{"compound": "CsRuO₄(O₂)Cl", "space_group": "P-1", "method": "DFT (r2SCAN)", "cell volume [Å³]": 452.9, "number of formula units Z": 2, "volume per atom [Å³]": 25.16}
{"compound": "Al₄P₂AsSb", "space_group": "Cm", "method": "DFT (PBE)", "cell volume [Å³]": 378.5, "number of atoms in the cell": 16, "volume per atom [Å³]": 23.66}
{"compound": "FeRhO₃", "space_group": "R3c", "method": "PBE+U", "cell volume (hexagonal axes, 30 atoms) [Å³]": 320.1}
{"compound": "KCuCl₃", "space_group": "C2/m", "method": "r2SCAN+rVV10", "cell volume (10 atoms) [Å³]": 267.9, "volume per atom [Å³]": 26.79}